Simulation summary

Formula	Space group	Method	Remark	Result
UIn₃Sc₂Te₆	C2/m	r2SCAN+rVV10	-	cell volume V 762.7 Å³; number of formula units Z 2
YCa₃NP₂	Immm	DFT-PBEsol	-	unit cell volume (14 atoms) 303.4 Å³; volume per atom 21.67 Å³
SnSc₂	Pnma	DFT (r2SCAN)	-	cell volume (Z = 4) 275.8 Å³
RhSb	P6₃/mmc	vdW-DF	-	unit cell volume 83.69 Å³; number of atoms in the cell 4
PbFe₅Er₂	Cmcm	DFT-PBE	-	unit cell volume 569.3 Å³; number of atoms in the cell 32; volume per atom 17.79 Å³
barium monoferrite (Fe₂BaS₄)	-	DFT (r2SCAN)	-	unit cell volume 320.2 Å³; number of formula units Z 2
chalcopyrite copper gallium sulfide	I4̄2d	DFT (LDA)	-	volume of the conventional unit cell 287.3 Å³; number of atoms in the cell 16
TlPt₂Si	Pmmn	DFT-PBEsol	-	volume of the conventional unit cell (8 atoms) 145.4 Å³
SiWO5	Pm	MACE-MPA-0 (machine-learned potential)	-	unit-cell volume 98.64 Å³; number of atoms in the cell 7
Mg4AlB	P6/mmm	DFT-PBE	-	unit-cell volume (Z = 2) 238.4 Å³; volume per atom 19.87 Å³
Fe2IrPd	P4/mmm	DFT-PBE	not the ground state	cell volume (Z = 1) 54.14 Å³; volume per atom 13.54 Å³
Sr2ZrO4	Pbam	rigid-ion Morse (force field)	-	conventional cell volume (Z = 2) 216.2 Å³; volume per atom 15.44 Å³
BaCaH4	Pnma	DFT (r2SCAN)	-	cell volume (24 atoms) 354.5 Å³; volume per atom 14.77 Å³
Ni₄ScMg	F4̄3m	hybrid DFT (HSE06)	-	volume of the conventional unit cell (Z = 4) 313.8 Å³
In₃Li	Pm3̄m	DFT (r2SCAN)	-	unit-cell volume (Z = 1) 91.43 Å³
BaSrBiInO6	P42/nnm	DFT (r2SCAN)	-	unit-cell volume 588.8 Å³; number of atoms in the cell 40
ordered BeSnP₁.₅Sb₀.₅	C2	DFT (r2SCAN)	-	conventional cell volume (16 atoms) 347.5 Å³; volume per atom 21.72 Å³
rock-salt ScP	Fm-3m	HISS	-	cell volume (Z = 4) 149.6 Å³
Y₂InSc₅N₈	Pm	DFT (r2SCAN)	-	volume of the conventional unit cell 198.8 Å³; number of formula units Z 1
ZrS3	P21/m	r2SCANh	-	cell volume (Z = 2) 173.1 Å³
potassium magnesium hydride	Pm3̄m	rev-vdW-DF2	-	conventional cell volume (5 atoms) 63.70 Å³; volume per atom 12.74 Å³
β-SrCN2	R-3m	OFR2	-	conventional cell volume (hexagonal axes) 203.3 Å³; number of atoms in the cell 12
chalcopyrite TlCuSe₂	-	PBE+D3(BJ)	-	unit-cell volume 416.3 Å³; number of formula units Z 4
GaTi₅Sb₂	I4/mcm	DFT (r2SCAN)	-	conventional cell volume 564.5 Å³; number of atoms in the cell 32
NbZr₂CN₂	I4mm	DFT-PBEsol	-	unit cell volume (12 atoms) 139.7 Å³; volume per atom 11.64 Å³
Y3Pd4P4	Immm	DFT (r2SCAN)	-	unit cell volume 382.1 Å³; number of formula units Z 2
ZrHfPb₂O₆	P1	MS0	-	cell volume 144.3 Å³; number of formula units Z 1
BaLaCuO4	I4mm	DFT-PBEsol	-	unit-cell volume 191.4 Å³; number of atoms in the cell 14; volume per atom 13.67 Å³
ordered Mg₀.₂Zn₀.₈Se	I4̄	DFT (LDA)	-	volume of the unit cell 448.2 Å³; number of atoms in the cell 20
Ti₄STe₇	P3m1	rev-vdW-DF2	-	unit cell volume 313.7 Å³; number of formula units Z 1
AuCs₅I₄	I4/m	r2SCAN+rVV10	-	unit-cell volume 1088 Å³; number of atoms in the cell 20
ordered Sr₀.₅Ca₀.₅Mn₂P₂	Cmmm	DFT-PBEsol	-	unit-cell volume 310.4 Å³; number of atoms in the cell 20